First-principles data

Formula	Symmetry	Case	Method	Remark	Result
Be₂GeSiAs₄	I4̄, no. 82	Al_{Be}, direct coordinates 0 0.5 0.25, Wyckoff symbol 2c	r²SCAN with HSE06 band edges	-	ε(+/0) − Ev 1.22 eV; Ec − ε(+/0) 0.03 eV
HfSiO₄	I4₁/amd, no. 141	Y_{Hf}–Al_{Si} center	PBE0	-	ε(-/2-) − Ev 1.61 eV
Li2Mg2(SO4)3	Pbcn	O vacancy, site 8d at 0.18 0.17 0.74	r²SCAN with HSE06 band edges	further charges may be stable	ε(2+/+) − Ev 1.38 eV; Ec − ε(2+/+) 6.38 eV; ε(+/0) − Ev 1.65 eV; Ec − ε(+/0) 6.12 eV
zinc-blende Si₀.₅Ge₀.₅	-	Sb_{Si}–P_{Ge} center, alloy with ordered site occupancy	HSE06	-	ε(+/0) − Ev 0.60 eV; Ec − ε(+/0) 0.50 eV
ordered CdTe₀.₂₅Se₀.₇₅	Pmm2, no. 25	In_{Cd}, Wyckoff position 1a (0, 0, 0)	r²SCAN+rVV10 with HSE06 band edges	-	ε(+/0) − Ev 1.27 eV; Ec − ε(+/0) 0.01 eV
double perovskite SmSr₂SbO₆	-	F_{O}, 4e Wyckoff site, (x, y, z) = (0.18, 0.03, 0.27)	HSE06	4f levels left out	ε(+/-) − Ev 4.13 eV; Ec − ε(+/-) 1.50 eV
Na₂LiN₃H₆	P4₂/m, no. 84	Va_{N}, 8k position, fractional coordinates 0.2, 0.72, 0.34	r²SCAN with HSE06 band edges	further charges may be stable	ε(+/0) − Ev 3.96 eV; Ec − ε(+/0) 0.03 eV
cubic diamond (C)	-	Cᵢ–P_{C} center	HSE06	P_C–C_i(+1) is lower with its parts further apart; the host may rearrange around P_C–C_i(-1)	ε(+/-) − Ev 2.13 eV; Ec − ε(+/-) 3.17 eV
amorphous SiO2	-	Si on O's site, mean over sites	r2SCAN	the same calculation in HSE06 failed its lab check; a learned potential made the glass	ε(2+/+) − Ev 1.80 eV; ε(+/0) − Ev 2.81 eV; ε(0/-) − Ev 5.06 eV; ε(-/2-) − Ev 6.15 eV; ε(2+/0) − Ev 2.30 eV; ε(0/2-) − Ev 5.60 eV
AlZnSbTe	R3m, no. 160	Va_{Sb}	DD-RSH-CAM	further charges may be stable	ε(3+/+) − Ev 0.37 eV; Ec − ε(3+/+) 1.91 eV; ε(+/-) − Ev 0.99 eV; Ec − ε(+/-) 1.29 eV; ε(-/3-) − Ev 1.65 eV; Ec − ε(-/3-) 0.63 eV
Cu3PSe4	I-42m	interstitial Cu	r²SCAN with HSE06 band edges	further charges may be stable	ε(+/-) − Ev 0.82 eV; Ec − ε(+/-) 0.13 eV
Ba₃Si₂As₄	C2/c, no. 15	Va_{As}, site (0.24, 0.43, 0.25), multiplicity 8, Wyckoff letter f	DD-RSH-CAM	further charges may be stable	ε(3+/+) − Ev 0.38 eV; Ec − ε(3+/+) 1.05 eV; ε(+/0) − Ev 1.41 eV; Ec − ε(+/0) 0.02 eV
anti-bixbyite Mg₃P₂	-	Hᵢ	HSE06	-	ε(+/-) − Ev 1.44 eV; Ec − ε(+/-) 0.80 eV
NaP	P212121	S on P's site, site 4a at 0.15 0.18 0.12	r²SCAN with HSE06 band edges	-	ε(+/0) − Ev 0.64 eV; Ec − ε(+/0) 0.91 eV; ε(0/-) − Ev 1.02 eV; Ec − ε(0/-) 0.53 eV
Cu2CdGeTe2Se2	Fmm2	F on Te's site	r²SCAN+rVV10 with HSE06 band edges	-	ε(+/-) − Ev 0.29 eV; Ec − ε(+/-) 0.32 eV
ordered Hg₀.₅Cd₀.₅O	C2/m, no. 12	Dy_{Hg}	r²SCAN with HSE06 band edges	The perfect crystal gains by a distortion that a defect or a carrier set off in the larger supercell, so it is probably unstable at 0 K, and these numbers are for the undistorted form; 4f levels left out	ε(+/0) − Ev 1.86 eV; Ec − ε(+/0) 0.07 eV
Zn₃Te₂Se	Cc, no. 9	Teᵢ	r²SCAN+rVV10 with HSE06 band edges	further charges may be stable	ε(2+/0) − Ev 0.33 eV; Ec − ε(2+/0) 1.89 eV; ε(0/-) − Ev 2.19 eV; Ec − ε(0/-) 0.03 eV
ScLiO₂	I4₁/amd, no. 141	Pr_{Li}	HSE06	4f levels left out	ε(2+/+) − Ev 4.58 eV; Ec − ε(2+/+) 1.17 eV; ε(+/0) − Ev 4.98 eV; Ec − ε(+/0) 0.77 eV; ε(0/-) − Ev 5.36 eV; Ec − ε(0/-) 0.40 eV
K₂ZrB₂O₆	R3̄m, no. 166	Zrᵢ	HSE06	further charges may be stable	ε(+/0) − Ev 4.86 eV; Ec − ε(+/0) 0.44 eV
wurtzite AlN	P6₃mc, no. 186	Y_{Al}–Be_{Al} center	PBE0	-	ε(0/-) − Ev 1.50 eV
Ag₂LiPS₄	I4̄2m, no. 121	Cl_{S}	HSE06	further charges may be stable	ε(+/-) − Ev 1.18 eV; Ec − ε(+/-) 1.58 eV
NbO₅As	P4/n, no. 85	Ti_{Nb}	DD-RSH-CAM	-	ε(0/-) − Ev 2.99 eV; Ec − ε(0/-) 3.34 eV
AlInCu₂S₄	I4̄, no. 82	Mg_{In}	r²SCAN with HSE06 band edges	-	ε(0/-) − Ev 0.14 eV; Ec − ε(0/-) 1.92 eV
In₂ZnCu₂S₅	Cm, no. 8	Va_{Zn}	r²SCAN with HSE06 band edges	further charges may be stable	ε(-/2-) − Ev 0.91 eV; Ec − ε(-/2-) 0.25 eV